{"formula": "B1 Co1 Mg1", "sg": "P4/nmm", "xc": "MS-PBEl", "electronic DOS in a window of about ±0.2 eV centered on the Fermi energy [states/eV per atom]": 0.220}
{"formula": "Y6P5", "sg": "C2/m", "xc": "r²SCAN", "number of electrons outside the atoms per formula unit": 0.33}
{"formula": "F6 In1 K1 Na1 Rb1", "sg": "F-43m", "xc": "HSE06", "V/N [A^3/atom]": 16}
{"formula": "Ni3Sn4(100)/RuB2(110) junction, fit 3", "xc": "r²SCAN+rVV10", "work of separation [J m-2]": 2.70, "closest atomic contact across the interface [Å]": 1.97, "contact potential difference (CPD) [eV]": -0.879}
{"formula": "MgZrCl6", "sg": "P-31c", "xc": "r²SCAN+rVV10 shifted to the HSE06 gap", "direct absorption onset at α = 1 μm⁻¹ [eV]": 4.89, "theoretical optical absorption onset relative to Eg [eV]": 0.03, "direct absorption onset at α = 10 μm⁻¹ [eV]": 5.02, "optical absorption coefficient for vertical transitions at a wavelength of 589 nm [per μm]": 0.00, "theoretical maximum power conversion efficiency of a 0.5 μm thick solar cell from direct absorption [%]": 0.0}
{"formula": "AlGaAs2(001) contacted by Y2Au", "xc": "r²SCAN", "energy per unit interface area [J m-2]": -1.17}
{"formula": "Cs1 F8 In2 Mo1", "sg": "P-1", "xc": "r²SCAN+U", "energy above the convex hull [meV/atom]": 64, "mass density [g/cm³]": 4.21}
{"formula": "Al1 Nb2 Pt1", "sg": "P4/mmm", "xc": "r²SCAN", "imaginary part of the dielectric constant due to interband transitions at 3 eV": 11, "imaginary part of the dielectric constant due to interband transitions at 5 eV": 9.0}